tetragonal CrTi4Si3 in I4/mcm, No. 140 | r2SCAN (remark: metallic, and in good metals electrons carry most of the heat) | bulk/shear modulus ratio: 1.44 | longitudinal sound velocity vL: 7.64 km/s | shear sound velocity: 4.58 km/s | mean acoustic wave velocity: 5.07 km/s | Debye temperature: 619 K | minimum lattice thermal conductivity κ_min: 1.6 W/(m K)
rhombohedral KUB2O6 in R-3, No. 148 | r²SCAN+U | E_above_hull: 27 meV atom⁻¹ | density ρ: 4.67 g/cc
orthorhombic W2TiN4 in Pmma, No. 51 | r2SCAN | density ρ: 10.72 g/cc | E_coh: 6.68 eV per atom | total DOS at the Fermi energy: 0.085 per eV per atom
sulvanite VCu3S4 | r²SCAN shifted to the HSE06 gap | linear absorption coefficient (direct transitions, 589 nm): 0.00 per μm | maximum theoretical PV efficiency for a 0.5-micrometer-thick absorber (direct absorption only): 9.2 %
HgGa2Br8 in C2/m | r²SCAN+rVV10 | Hg 5d orbital occupancy per atom: 10 | normalized first moment of the occupied Hg 5d projected density of states about the VBM: -5.58 eV | Ga 4s orbital occupancy per atom: 1.0 | normalized first moment of the occupied Ga 4s projected density of states about the VBM: -7.16 eV | Ga 4p orbital occupancy per atom: 1.6 | Br 4p orbital occupancy per atom: 5.3
monoclinic NiMnSi2 in Cm, No. 8 | r2SCAN | plasma energy: 0.67 eV | Fermi velocity vF (rms): 1.52 ×10⁵ m/s | λ × ρ0: 201 ×10⁻¹⁶ Ω m² | plasma frequency along the direction where it is lowest: 0.34 eV | maximum plasma frequency: 0.84 eV | figure of merit ρλ along the optimal transport axis: 135 ×10⁻¹⁶ Ω m²
Hf0.63Al0.37O1.815 glass | r²SCAN+rVV10 (remark: a learned potential made the glass; this method failed its lab check; its conductivities tend to be low) | Allen–Feldman thermal conductivity κAF at 300 K: 0.867 W/(m K) | thermal diffusivity κ/(ρc) at 300 K: 0.339 mm²/s
Hf3Pt on top of HfO2 | r2SCAN (remark: a learned potential made the glass; this method failed a lab check: effective work function on HfO₂) | WF_eff: 3.399 eV
tetragonal ZnCu2AsS4 in I-42m, No. 121 | PBEsol | lowest zone-center optical phonon frequency (negative if imaginary): 77.60 cm⁻¹
rhombohedral FeMnBr4 in R-3m, No. 166, substitutional Te on the Br site (next to 3 Mn), 1 of 16 replaced | r²SCAN+rVV10 | total spin magnetic moment of the cell: 35.06 μB | maximum site-projected spin moment: 4.592 μB
AuRhS2 in R-3m, at 600 K | r2SCAN | κL,a: 12 W/(m K) | b-direction phonon thermal conductivity kph: 12 W/(m K) | c-axis lattice thermal conductivity: 12 W/(m K)
monazite-type calcium sulfate, p-type carriers | HSE06 + spin-orbit coupling (remark: The holes are so heavy that they may hop rather than move in bands, which the calculation assumes) | peak thermoelectric power factor per relaxation time at 300 K: 11 ×10¹⁰ W/(m K² s) | peak thermoelectric power factor per relaxation time at 600 K: 14 ×10¹⁰ W/(m K² s) | peak thermoelectric power factor per relaxation time at 900 K: 14 ×10¹⁰ W/(m K² s)
monoclinic CoFrP in C2/m, No. 12 | r²SCAN+rVV10 | mean atomic volume: 30.8 Å3/atom
HfH2 on β-Ga2O3(010) | r²SCAN with HSE06 band edges (remark: this method failed its lab check) | Schottky barrier Φn: 0.09 eV | Schottky barrier Φp: 4.10 eV
monoclinic ThK2Cl8 in C2/m, No. 12 | r²SCAN+rVV10 | E_above_hull: 68 meV atom⁻¹ | E_coh: 3.72 eV per atom | density ρ: 2.67 g/cc | formation energy E_f calculated with spin–orbit coupling (SOC): -2.025 eV per atom
Ru2WO7 in Cmmm | r²SCAN+rVV10 | heat of formation: -1.36 eV per atom
P4/nmm CaHCl(001) on P63/mmc GaSe(0001) | r²SCAN+rVV10 with HSE06 band edges | VBO (CaHCl relative to GaSe): -1.85 eV | CBO (CaHCl relative to GaSe): 1.28 eV
monoclinic PdPb2Br6 in P21/c, No. 14 | HSE06 | theoretical direct band gap: 2.52 eV | theoretical band-gap energy (incl. SOC): 2.35 eV | theoretical smallest direct gap including spin–orbit coupling (SOC): 2.47 eV
SmPt2Zn2 in P4/mmm, +0.8% biaxial strain in the (110) plane | HSE06 | theoretical bandgap: 0.00 eV
monoclinic AuLiI4 in P21/c, No. 14 | r²SCAN+rVV10 | theoretical bandgap: 0.75 eV
monoclinic ordered In1.5Al0.5TiSe5 in Cm, No. 8 | G0W0 from r²SCAN | onset energy of fast electron-initiated impact ionization (G0W0): 4.6 eV | G0W0 onset of fast hole-initiated impact ionisation: 2.8 eV | electron lifetime τ(Ec + 15 eV) from G_0W_0: 0.52 fs | theoretical G₀W₀ QP energy gap taken as input to the ionization rates: 1.37 eV
tetragonal gallium phosphide in P42/mnm, No. 136 | r2SCAN | average electron effective mass: 0.28 m0 [observed: GaP (F-43m): electron mass 0.25 m_e (n-type, cyclotron mass, B along [100], pulsed-field cyclotron resonance)]
tetragonal Mo2W in P4/mmm, No. 123, lattice fixed to that of TaMo2 | PBEsol | c-axis resistivity–mean free path product: 6.917 10⁻¹⁶ Ω m²
tetragonal CuFeSb in P4/nmm, No. 129 | PBEsol | electrical resistivity along the a axis at 300 K: 20 μΩ-cm | electrical resistivity along the c axis at 300 K: 23 μΩ-cm